Simulation summary

Within r²SCAN, the Sn4AlPt15 (115) surface (P4/mmm, No. 123) is found to have a r2SCAN molecular adsorption energy of H2O of -0.64 eV.

Within r²SCAN, the L10 GaMn (101) surface (P4/mmm, No. 123) is found to have a r2SCAN molecular adsorption energy of H2O of -0.36 eV.